First-principles data

Compound, Space group, Case, Method, Remark, Result
MnFe5Al6, Cmmm, (100) slab, r²SCAN, -, surface energy 1.91 J/m2
Al2Ge2O7, C2/c, "Ga on Ge's site, in the growth that favours it most", r²SCAN with HSE06 band edges, -, formation energy with Fermi level in mid gap 0.93 eV
C11H17CoNO7S2, C2/c, -, HSE, -, calculated band gap 3.48 eV
Sr2Zn2As3, C2/m, -, r²SCAN, -, energy above hull 0.0 meV/atom; cohesive energy 3.12 eV/atom; density 5.25 g/cm³
RbPO2F2, Pnma, electrons, HSE06 with spin–orbit coupling, -, Seebeck coefficient at 300 K (doping 1e+18 per cm³) -412 μV/K; Seebeck coefficient at 300 K (doping 1e+19 per cm³) -220 μV/K; Seebeck coefficient at 300 K (doping 1e+20 per cm³) -72 μV/K
Au4SiO8, P-4m2, -, r²SCANh, without LO-TO splitting, highest zone-center phonon 900 cm-1
Au(AsF6)F, Imma, -, r²SCAN and HSE06, has imaginary modes, electronic permittivity 2.26; refractive index 1.50; birefringence 0.217; reflectance below the gap 0.040; electronic polarisability 10.1 Å³ per formula unit; highest polar longitudinal frequency 759 cm-1
NiNpSn2O8, Cmmm, -, r²SCAN+U shifted to the HSE06 gap, -, refractive index at long wavelengths 2.13; electronic permittivity 4.54; refractive index at 589 nm 2.21; birefringence at long wavelengths 0.177; birefringence at 589 nm 0.194; Abbe number 19
ZrGeTe4, Cmc21, -, "HSE06, corrected for spin-orbit coupling", -, formation energy -0.62 eV/atom
Y3Ag3ZrSe8, R-3m, -, r²SCAN+rVV10, -, electron density of states mass 2.0 m_e; effective density of conduction states at 300 K 6.8e+19 per cm³; distance to the next conduction band 0.00 eV; hole mass 0.59 m_e; hole density of states mass 3.7 m_e; effective density of valence states at 300 K 1.8e+20 per cm³
Ba2BiCuO6, I4/mmm, -, r²SCAN, -, absorption of a small sphere in water (400 to 700 nm) 27 μm²/μm³; absorption of a small sphere in water (700 to 1350 nm) 8.3 μm²/μm³
Mg3GeTe4, I-42m, -, HSE, -, calculated least direct gap 2.21 eV; calculated band gap with spin-orbit coupling 1.52 eV; calculated least direct gap with spin-orbit coupling 2.17 eV
SrIrZn, Imma, -, r²SCAN, -, absorption of a small sphere in water (400 to 700 nm) 20 μm²/μm³; absorption of a small sphere in water (700 to 1350 nm) 5.8 μm²/μm³
CaCuAsO4, Imma, -, r²SCAN, -, bulk over shear modulus 2.31; longitudinal sound speed 5.57 km/s; transverse sound speed 2.92 km/s; mean sound speed 3.26 km/s; Debye temperature 416 K; minimum lattice thermal conductivity 1.2 W/(m K)
MnFeIrAl, F-43m, -, r²SCAN, -, largest spin moment within a sphere 3.45 μB; best other order less best altermagnet -31 meV per magnetic atom
La3SnO6, R-3, -, r²SCAN, -, elastic constant (C11) 172 GPa; elastic constant (C12) 79.2 GPa; elastic constant (C13) 97.7 GPa; elastic constant (C33) 152 GPa; elastic constant (C44) 37.8 GPa; elastic constant (C14) -4.9 GPa
RbPtAg, Pc, -, r²SCAN, -, volume 26.0 Å³/atom
PdCu6Au, P4/mmm, -, r²SCAN, -, mean interband ε2 from 800 to 2500 nm 44
VSb(PO4)2, P21/m, -, r²SCAN+U, -, elastic constant (C46) 4.4 GPa
SrPdF6, R-3, -, r²SCAN, -, lattice constant a 5.282 Å; lattice constant c 15.10 Å; density 4.206 g/cm³; mean distance to the nearest neighbour 1.980 Å
AuF3, P6122, -, r²SCAN+rVV10, -, distance to the next valence band 0.00 eV
C15H11FO, Cc, -, r²SCAN+rVV10, -, mean Bader basin volume (C) 10.6 Å³; mean Bader basin volume (H) 6.0 Å³; mean Bader basin volume (O) 18.7 Å³; mean Bader basin volume (F) 15.5 Å³
Zn0.75Hf0.25O1.25 glass, -, -, r²SCAN with HSE06's shift, a learned potential made the glass, refractive index at 633 nm 2.024
Ca2AlF8, C2/m, -, r²SCAN, -, electron density of states mass 12 m_e; effective density of conduction states at 300 K 1e+21 per cm³; hole mass 18 m_e; hole density of states mass 18 m_e; effective density of valence states at 300 K 1.9e+21 per cm³; distance to the next valence band of its spin 0.01 eV
BrI, Cmcm, started as Cmc21, HSE06+D3(BJ), -, calculated band gap 1.73 eV
ScCrRh2, P4/mmm, -, r²SCAN, -, volume 15.2 Å³/atom
TeSe5, C2, (20-1) surface, r²SCAN+rVV10, -, surface energy 0.24 J/m2
KDy2Cl7, P21/c, -, r²SCAN and r²SCAN+rVV10, -, highest polar longitudinal frequency 281 cm-1
PdIrTeO6, P-31c, "neutral vacancy on the oxygen sublattice (V_O), O-rich", r²SCAN, -, formation energy 2.59 eV
LaMg3Pd2, C2/m, -, r²SCAN, -, colour CIELAB (L*) 85; colour CIELAB (a*) -2; colour CIELAB (b*) 14; colour CIELAB (C*) 14
PbTaNbV2O11, R3m, -2% biaxial strain in the (0001) plane, r²SCAN, -, strain normal to the (0001) plane 1.909 %
AgBiSCl2, Cmcm, "S vacancy, in the growth that favours it most", r²SCAN with HSE06 band edges, further charges may be stable, formation energy with Fermi level in mid gap 1.41 eV